First-principles data

DFT-r2SCAN predicts that Ga3Au2Sr2 [C2/m] has a D(EF) with spin-orbit interaction of 0.32 per eV per atom.

r2SCAN+rVV10 predicts that Y8Si3Te3S [R-3m] has a D(EF) with spin-orbit interaction of 0.38 per eV per atom.

DFT-r2SCAN predicts that ZrSc3C2Te2 [P3m1] has a D(EF) with spin-orbit interaction of 0.47 per eV per atom.

DFT-r2SCAN predicts that Bi2GaIn8 [Immm] has a D(EF) with spin-orbit interaction of 0.44 per eV per atom.

DFT-r2SCAN gives KSrIrO3 [C2/m] a D(EF) with spin-orbit interaction of 0.21 per eV per atom.

r2SCAN+rVV10 predicts that Y4AsTe3 [Cmmm] has a D(EF) with spin-orbit interaction of 0.42 per eV per atom.

DFT-r2SCAN predicts that Pt3Cu2Ga [Cmmm] has a D(EF) with spin-orbit interaction of 0.32 per eV per atom.

DFT-r2SCAN predicts that In5PdIr4 [P4/mmm] has a D(EF) with spin-orbit interaction of 0.30 per eV per atom.

DFT-r2SCAN predicts that Hf3Te [I-4] has a D(EF) with spin-orbit interaction of 0.59 per eV per atom.

DFT-r2SCAN gives BiAuCa4 [P2_1/m] a D(EF) with spin-orbit interaction of 0.33 per eV per atom.

DFT-r2SCAN predicts that NbTaY2Si2 [P-4m2] has a D(EF) with spin-orbit interaction of 0.33 per eV per atom and a cohesive energy per atom with spin-orbit coupling (SOC) of 5.92 eV/atom.

DFT-r2SCAN gives AuPd8Sb2 [C2/m] a D(EF) with spin-orbit interaction of 0.48 per eV per atom.

DFT-r2SCAN gives Mn2Pd4InSn [R-3m] a D(EF) with spin-orbit interaction of 0.37 per eV per atom.

DFT-r2SCAN gives InAuBa6 [R-3] a D(EF) with spin-orbit interaction of 0.92 per eV per atom.

DFT-r2SCAN gives La3Ni2PtSn3 [P-62m] a D(EF) with spin-orbit interaction of 0.26 per eV per atom.

DFT-r2SCAN predicts that PtMoZrHf [F-43m] has a D(EF) with spin-orbit interaction of 0.37 per eV per atom.

DFT-r2SCAN gives PuOTe [P4/nmm] a D(EF) with spin-orbit interaction of 0.46 per eV per atom.

DFT-r2SCAN gives Co21Re2B6 [Fm-3m] a D(EF) with spin-orbit interaction of 0.94 per eV per atom.

DFT-r2SCAN predicts that Au4NiY5 [P4/mmm] has a D(EF) with spin-orbit interaction of 0.55 per eV per atom.

r2SCAN+rVV10 predicts that La5CTe4 [I4] has a D(EF) with spin-orbit interaction of 0.63 per eV per atom.

DFT-r2SCAN gives IrCoSrAs2 [I-4m2] a D(EF) with spin-orbit interaction of 0.45 per eV per atom.

DFT-r2SCAN predicts that Ir4Dy5Si10 [P4/mbm] has a D(EF) with spin-orbit interaction of 0.37 per eV per atom.

DFT-r2SCAN gives Cu3Au8Ga2 [P2/m] a D(EF) with spin-orbit interaction of 0.36 per eV per atom.

DFT-r2SCAN gives LaNi4Sb12 [Im-3] a D(EF) with spin-orbit interaction of 0.68 per eV per atom.